Computed values

1. tantalum silicide Ta3Si2 (P4/mbm): optB88-vdW cell volume V (Z = 2) 159.2 Å³
2. Sc-Ga compound Sc5Ga3 (P63/mcm): B3LYP unit-cell volume 348.8 Å³, number of atoms in the cell 16
3. FrCuCl3 (C2/c): r2SCAN+rVV10 unit cell volume 544.8 Å³, number of atoms in the cell 20, volume per atom 27.24 Å³
4. lithium calcium tungsten oxide Li4CaW3O12 (P2/c): r2SCAN unit cell volume (40 atoms) 441.6 Å³, volume per atom 11.04 Å³